{"formula": "Ni2Pt7", "sg": "P-31m, No. 162", "case": "(11-20)-plane biaxial strain: +1.6%", "xc": "HSE12s", "D(E) averaged from about 0.2 eV below to about 0.2 eV above EF [states/eV per atom]": 0.436, "near-EF spin polarization [%]": -26.41, "largest single-site spin moment (m_max) [Bohr magnetons]": 1.654}